Computed values

Compound, Symmetry, Method, Result
C₄H₇GaO₈, Ibam, r2SCAN+rVV10, electron density of states mass 5.5 m_e; effective density of conduction states at 300 K 3.2e+20 per cm³; distance to the next conduction band 0.01 eV; hole mass 4.7 m_e; hole density of states mass 4.1 m_e; effective density of valence states at 300 K 2.1e+20 per cm³
NiAgNa₂Br₆, P1, r2SCAN+U+rVV10, electron density of states mass 2.2 m_e; effective density of conduction states at 300 K 8.3e+19 per cm³; distance to the next conduction band of its spin 1.86 eV; hole mass 2.8 m_e; hole density of states mass 4.0 m_e; effective density of valence states at 300 K 2e+20 per cm³
Sr₃P₁₄, P2₁/c, r2SCAN, electron density of states mass 3.9 m_e; effective density of conduction states at 300 K 2e+20 per cm³; distance to the next conduction band 0.00 eV; hole mass 2.4 m_e; hole density of states mass 4.8 m_e; effective density of valence states at 300 K 2.6e+20 per cm³
Na2PbUF8, Pmmm, r2SCAN+U, electron density of states mass 37 m_e; effective density of conduction states at 300 K 5.7e+21 per cm³; distance to the next conduction band of its spin 0.02 eV; hole density of states mass 19 m_e; effective density of valence states at 300 K 2e+21 per cm³; distance to the next valence band of its spin 0.12 eV
Na₃CrP₂O₈, C2/m, r2SCAN+U, electron density of states mass 20 m_e; effective density of conduction states at 300 K 2.2e+21 per cm³; distance to the next conduction band of its spin 0.11 eV; hole mass 6.2 m_e; hole density of states mass 7.5 m_e; effective density of valence states at 300 K 5.1e+20 per cm³
TaO₅As, P4/n, r2SCAN, electron density of states mass 0.99 m_e; effective density of conduction states at 300 K 2.5e+19 per cm³; distance to the next conduction band 0.51 eV; hole mass 4.0 m_e; hole density of states mass 11 m_e; effective density of valence states at 300 K 8.9e+20 per cm³
ReLi₂Cl₆, R3̄, r2SCAN+rVV10, electron density of states mass 7.7 m_e; effective density of conduction states at 300 K 5.4e+20 per cm³; distance to the next conduction band of its spin 0.02 eV; hole mass 4.2 m_e; hole density of states mass 4.6 m_e; effective density of valence states at 300 K 2.5e+20 per cm³
GaCsI₄, I4̄, r2SCAN+rVV10, electron density of states mass 0.95 m_e; effective density of conduction states at 300 K 2.3e+19 per cm³; distance to the next conduction band 1.63 eV; hole mass 2.8 m_e; hole density of states mass 9.4 m_e; effective density of valence states at 300 K 7.2e+20 per cm³
Zr₂PdAgF₁₁, C2/m, r2SCAN, electron density of states mass 27 m_e; effective density of conduction states at 300 K 3.5e+21 per cm³; distance to the next conduction band of its spin 0.00 eV; hole mass 7.5 m_e; hole density of states mass 17 m_e; effective density of valence states at 300 K 1.7e+21 per cm³
NbNiLaBaO₆, P1, r2SCAN+U, electron density of states mass 5.3 m_e; effective density of conduction states at 300 K 3e+20 per cm³; distance to the next conduction band of its spin 0.05 eV; hole mass 4.3 m_e; hole density of states mass 9.7 m_e; effective density of valence states at 300 K 7.6e+20 per cm³
YAuTe2, Ima2, r2SCAN+rVV10, electron density of states mass 0.79 m_e; effective density of conduction states at 300 K 1.8e+19 per cm³; distance to the next conduction band 0.07 eV; hole mass 0.37 m_e; hole density of states mass 2.4 m_e; effective density of valence states at 300 K 9.5e+19 per cm³
CaCu2GeS4, I-42m, r2SCAN, electron density of states mass 0.84 m_e; effective density of conduction states at 300 K 1.9e+19 per cm³; distance to the next conduction band 0.54 eV; hole mass 1.0 m_e; hole density of states mass 1.7 m_e; effective density of valence states at 300 K 5.4e+19 per cm³